{"formula": "Al1 N1 O1 Zn1", "sg": "Pmc21, No. 26", "xc": "the Bethe-Salpeter equation for an X-ray absorption spectrum (on r²SCAN's bands)", "σ_abs at the first N K-edge XAS peak (BSE) [Mb]": 2.37}